## Zr2Pt2GaBi (I-42d), Si substituting for Ga, 1 in 4
HSE06 results
substitution energy: 0.86 eV

## HfWSi (Pnma), Co substituting for Si, 1 in 8
r2SCAN results
substitution energy: 2.05 eV

## La5CuBi3 (P63/mcm), Ag substituting for Cu, 1 in 4
HSE06 results
substitution energy: -0.19 eV

## Ba2Au5As3 (C222), Pb substituting for Au (site 4 of 4), 1 in 15
LDA results
remark: doubtful: it includes the strain energy of another functional's geometry
substitution energy: 0.38 eV